Simulation summary

V2WSe6 (C2/m) / r2SCAN+rVV10 / absolute value of the spin moment μ$_S$ at the V site (SOC included): 1.17 Bohr magnetons
Np(HPO3)2 (C2/m) / r2SCAN+rVV10 / absolute value of the spin moment μ$_S$ at the Np site (SOC included): 2.46 Bohr magnetons
Pa$_4$CmO$_{10}$ (R$\bar{3}$m) / r2SCAN / absolute value of the spin moment μ$_S$ at the Pa site (SOC included): 0.31 Bohr magnetons / absolute local spin moment on curium including SOC: 6.28 Bohr magnetons
Nb2Mn3Pt4 (C2/m) / r2SCAN / absolute value of the spin moment μ$_S$ at the Nb site (SOC included): 0.66 Bohr magnetons
PtFe$_3$ (R$\bar{3}$m) / r2SCAN / absolute value of the spin moment μ$_S$ at the Fe site (SOC included): 3.02 Bohr magnetons / absolute value of the spin moment μ$_S$ at the Pt site (SOC included): 0.47 Bohr magnetons / net μ$_{spin}$ (SOC): 9.14 μB per formula unit
PuFr$_2$Br$_6$ (Fm$\bar{3}$m) / r2SCAN+rVV10 / absolute value of the spin moment μ$_S$ at the Pu site (SOC included): 3.81 Bohr magnetons
BaUCl6 (R-3) / r2SCAN+U / absolute value of the spin moment μ$_S$ at the U site (SOC included): 1.78 Bohr magnetons / net μ$_{spin}$ (SOC): 1.90 μB per formula unit
Cd3PuO6 (P-1) / r2SCAN+U / absolute value of the spin moment μ$_S$ at the Pu site (SOC included): 1.86 Bohr magnetons
HfCrCuS$_4$ (Cm) / r2SCAN / absolute value of the spin moment μ$_S$ at the Cr site (SOC included): 2.73 Bohr magnetons
Eu2FeSbO7 (Imma) / r2SCAN+U / absolute value of the spin moment μ$_S$ at the Eu site (SOC included): 5.94 Bohr magnetons / absolute value of the spin moment μ$_S$ at the Fe site (SOC included): 4.01 Bohr magnetons / net μ$_{spin}$ (SOC): 11.95 μB per formula unit
PaTlRbBr$_6$ (P$\bar{3}$1c) / r2SCAN+rVV10 / absolute value of the spin moment μ$_S$ at the Pa site (SOC included): 0.90 Bohr magnetons / net μ$_{spin}$ (SOC): 0.93 μB per formula unit
CuPtTi$_2$ (P4/mmm) / r2SCAN / absolute value of the spin moment μ$_S$ at the Ti site (SOC included): 0.60 Bohr magnetons
CuPd2PtO6 (Cmmm) / r2SCAN / absolute value of the spin moment μ$_S$ at the Cu site (SOC included): 0.60 Bohr magnetons / net μ$_{spin}$ (SOC): 0.84 μB per formula unit
Mn$_8$Ta$_3$Ti (P3m1) / r2SCAN / absolute value of the spin moment μ$_S$ at the Ti site (SOC included): 0.24 Bohr magnetons
UAg$_2$K$_2$S$_4$ (C2/m) / r2SCAN / absolute value of the spin moment μ$_S$ at the U site (SOC included): 1.85 Bohr magnetons / net μ$_{spin}$ (SOC): 1.91 μB per formula unit
PuBaCl$_4$ (C2/c) / r2SCAN+rVV10 / absolute value of the spin moment μ$_S$ at the Pu site (SOC included): 5.19 Bohr magnetons / net μ$_{spin}$ (SOC): 5.85 μB per formula unit